Computed values

WMg6 in Fm-3m by PET-OMAD-S (machine-learned potential) => volume of the conventional unit cell 598.4 Å³, number of formula units Z 4
SbGaAl6N8 in Pm by PET-OMAD-S (machine-learned potential) => unit-cell volume (16 atoms) 181.7 Å³
Sc6ZnTe2 in P-62m by PBEsol => unit cell volume (9 atoms) 193.4 Å³
α-scandium oxyhydroxide by r2SCAN+rVV10 => unit cell volume 156.5 Å³, number of atoms in the cell 16
VWGe4 in C2/m by PET-MAD-S 1.6 (machine-learned potential) => unit cell volume 176.4 Å³, number of formula units Z 2
monoclinic GaTe in C2/m by r2SCAN0 => unit cell volume (Z = 12) 766.6 Å³
TbVB4 in Cmmm by PBE => volume of the conventional unit cell (24 atoms) 242.4 Å³
K2HgSnTe4 in I-42m by r²SCAN => unit cell volume 562.6 Å³, number of formula units Z 2, volume per atom 35.16 Å³
La3As4 in P-1 by r2SCAN+rVV10 => cell volume 1996 Å³, number of atoms in the cell 70
Cr4GaB4 in Pmmn by r²SCAN => cell volume (Z = 2) 160.9 Å³
yttrium fluoroselenide (YSeF) in P63mc by SevenNet-0 (machine-learned potential) => volume of the conventional unit cell (Z = 2) 129.4 Å³
YIn3Al2N6 in Cm by PBE => cell volume V 345.1 Å³, number of formula units Z 2, volume per atom 14.38 Å³
PbHgSeTe in R3m by PBE+D3(BJ) => unit cell volume (hexagonal axes) 449.2 Å³, number of formula units Z 3, volume per atom 37.43 Å³
InGa3P4 in P3m1 by rev-vdW-DF2 => cell volume 174.9 Å³, number of formula units Z 1
BaRh(BO3)2 in R-3 by r²SCAN => cell volume V (hexagonal axes) 372.0 Å³, number of formula units Z 3
RbCdGeAs2 in P-1 by PBE => volume of the unit cell 587.4 Å³, number of formula units Z 4
wurtzite cadmium telluride by Stillinger-Weber (force field) => volume of the conventional unit cell 135.9 Å³, number of formula units Z 2
trititanium aluminide (Ti3Al) in P63/mmc by EAM (force field) => unit cell volume (8 atoms) 142.4 Å³
CuGaGeSiP4 in Pc by SCAN => cell volume V (Z = 2) 300.2 Å³, volume per atom 18.76 Å³
LuAlTa2O8 in P2/m by HSE06 => cell volume (Z = 1) 138.3 Å³
LaS2 in Immm by PET-OMat-S (machine-learned potential) => cell volume V 320.1 Å³, number of formula units Z 4, volume per atom 26.67 Å³
Sr2CuSb in Fm-3m by PET-OMat-S (machine-learned potential) => volume of the conventional unit cell (16 atoms) 487.5 Å³, volume per atom 30.47 Å³
RbSiH2 in C2 by r²SCAN => volume of the unit cell (Z = 4) 387.5 Å³
MoAgPt in Cmmm by PBEsol => unit cell volume (12 atoms) 185.6 Å³